Formula; Symmetry; Functional; Result
PbPt2Sc; Cmcm; PBEsol; "unit cell volume 306.2 Å³; number of atoms in the cell 16; volume per atom 19.14 Å³"
ZrAl2BaO6; R32; rigid-ion Morse (force field); "unit cell volume (hexagonal axes) 327.7 Å³; number of atoms in the cell 30; volume per atom 10.92 Å³"
NbMnFeSn; F-43m; PBEsol; "conventional cell volume 223.7 Å³; number of atoms in the cell 16; volume per atom 13.98 Å³"
ZnSnTe2; Cm; PBE; "unit-cell volume 238.4 Å³; number of formula units Z 2"
InSbTe2; R-3m; PBE; "unit cell volume (hexagonal axes, 12 atoms) 396.0 Å³; volume per atom 33.00 Å³"
SnAu10Ge; P-1; HSE12; "cell volume V 216.4 Å³; number of formula units Z 1; volume per atom 18.04 Å³"
NiTaB2; Cmcm; r²SCAN; "volume of the conventional unit cell 150.7 Å³; number of atoms in the cell 16"
InRb2SbO3; R3m; HSE06; volume of the unit cell (hexagonal axes, Z = 3) 503.4 Å³
HfSi3C3Sn; R3m; vdW-DF-cx; conventional cell volume (hexagonal axes, 24 atoms) 334.0 Å³
WZrS4; P2/m; HSE06+D3(BJ); "cell volume 109.8 Å³; number of formula units Z 1"
InAgTiMg; P4mm; AM05; "unit cell volume 74.22 Å³; number of atoms in the cell 4"
La5U2S12; C2/m; r2SCAN+rVV10; "unit cell volume 1047 Å³; number of formula units Z 2"
C6H7FO3; P1; rVV10; unit cell volume (17 atoms) 137.0 Å³
W2NbTa3; P4/mmm; optB88-vdW; "unit-cell volume 103.9 Å³; number of formula units Z 1; volume per atom 17.32 Å³"
Sn2SeTe; Cm; PBEsol; "cell volume 687.1 Å³; number of formula units Z 6"
HgCd2S3; P3m1; PBEsol; "unit cell volume 299.3 Å³; number of atoms in the cell 12"
InCe2Ge2; P4/mbm; MACE-MPA-0 (machine-learned potential); "unit cell volume 245.2 Å³; number of atoms in the cell 10"
MoHfTe4; Pm; rVV10; "unit cell volume 349.4 Å³; number of atoms in the cell 12"
Al2CuRhTi2; P-6m2; HSEsol+SOC; cell volume (6 atoms) 85.32 Å³
Mg2K2Si2O7; P-31m; r²SCAN; unit cell volume (13 atoms) 147.3 Å³
rhombohedral MoS2; -; PBE+D3(BJ); "volume of the unit cell (hexagonal axes, 9 atoms) 154.4 Å³; volume per atom 17.16 Å³"
Ni5Hf; F-43m; PBEsol; "cell volume (Z = 4) 285.8 Å³; volume per atom 11.91 Å³"
RhLiSi; P4/nmm; r²SCAN; unit cell volume (6 atoms) 96.60 Å³
HfLu2MgO6; R-3; HSEsol; cell volume (hexagonal axes, Z = 3) 368.5 Å³
ZnCdSr2O2Se2; P3m1; SCAN+rVV10; unit cell volume (8 atoms) 173.2 Å³
Mo3W4Nb2; P-3m1; r2SCAN+SOC; volume of the conventional unit cell (Z = 1) 145.9 Å³
Sn2Ge2Te3Se; Pm; LDA; "cell volume 219.3 Å³; number of formula units Z 1"
CdPd; P4/mmm; PBEsol; "volume of the conventional unit cell 32.94 Å³; number of formula units Z 1"
FeNaS2; P1; r²SCAN; "cell volume (Z = 5) 446.4 Å³; volume per atom 22.32 Å³"
ScLuAs2O8; I-4m2; PET-MAD-S 1.6 (machine-learned potential); unit cell volume (24 atoms) 289.9 Å³
Be4SeS3; I4mm; rVV10; "volume of the unit cell 269.3 Å³; number of formula units Z 2"
Pd2SrGe; R-3m; r²SCAN; "conventional cell volume (hexagonal axes, 12 atoms) 262.3 Å³; volume per atom 21.86 Å³"